Simulation summary

formula & symmetry & system & method & remark & result & measured \\
\hline
Rb₂AgBrCl₆ & I4/mmm & - & r2SCAN+rVV10 & - & electron band mass 0.29 mₑ & - \\
Sc₂Zr₅O₁₃ & R3 & - & DFT-r2SCAN & - & α_e 5.10; stabilisation energy of the electron polaron 404 meV; Frohlich coupling strength for holes 5.02; E_b (hole polaron) 399 meV; ⟨ħω_LO⟩ 73 meV & - \\
NaMo(SO₄)₂ & P3̄ & - & DFT-HSE06 & - & calculated minimum direct band gap 4.78 eV & - \\
Hf4BiAsP2 & P-6m2 & (11-20) surface, 3.7 Å film & DFT-HSE06 & - & average DOS within approximately ±0.2 eV of the Fermi level 0.376 states/eV per atom & - \\
amorphous Al75Zr25 oxide & - & - & r2SCAN with HSE06's shift & a learned potential made the glass & calculated Tauc band gap 5.567 eV; refractive index at 633 nm 1.824 & - \\
TiCoIr2 & P4/mmm & - & DFT-r2SCAN & - & magnetic transition temperature (MFA) 590 K; Weiss constant θ -307 K; magnon band width 351 meV; maximum magnon velocity 97 km s⁻¹ & - \\
Ba₂V₂O₇ & C2/m & hole carriers & r2SCAN + spin-orbit coupling & - & peak relaxation-time-normalized power factor at room temperature 9.7 ×10¹⁰ W/(m K² s); peak relaxation-time-normalized power factor at 600 K 13 ×10¹⁰ W/(m K² s); peak relaxation-time-normalized power factor at 900 K 14 ×10¹⁰ W/(m K² s) & - \\
K2Mn3O7 & P-1 & - & r2SCAN+U & - & J_s 0.67 T & - \\
Sc₂Ni₄Zn₅ & Fmmm & - & DFT-r2SCAN & - & interband ε_2 averaged over 800–2500 nm 36 & - \\
GeSiB₅ & C2/m & - & r2SCAN+rVV10 & - & density 3.42 g cm⁻³; decomposition energy (negative if stable) 33 meV atom⁻¹; cohesion energy 5.77 eV/atom & - \\
SrRu₄P₃ & P4/mmm & - & DFT-r2SCAN & - & average volume per atom 16.6 Å3/atom & - \\
ScRuPdSn & F4̄3m & - & DFT-r2SCAN & - & Sn 5s orbital occupancy per atom 1.3; tin 5s band centre (filled states only, Fermi level at zero) -8.68 eV; Sn 5p orbital occupancy per atom 2.8; tin 5p band centre (filled states only, Fermi level at zero) -4.00 eV & - \\
monoclinic InTaO₄ & - & interstitial O, in the growth that favours it most & r2SCAN with HSE06 band edges & - & formation energy with the Fermi level at midgap 3.09 eV & - \\
P6₃/mmc rhodium monotelluride (101̄0) on top of R3̄m NaInSe₂ (101̄4) & - & - & r2SCAN+rVV10 & - & shortest interatomic distance across the interface 3.24 Å; interfacial dipole shift 0.14 eV & - \\
CO₂-III & Cmce & +2.4% uniaxial strain along [100] & HSE06+BSE & - & exciton binding energy (lowest direct state) 4.905 eV; 589 nm refractive index with excitonic contributions included 1.498 & unstrained CO2 (solid, Pa-3): refractive index = 1.41 (at 589 nm) \\
SnSe₂ & I4̄2d & - & TASK & - & electron band mass 0.52 mₑ & SnSe2 (trigonal, P-3m1): electron mass = 2.9 m_e (density-of-states) \\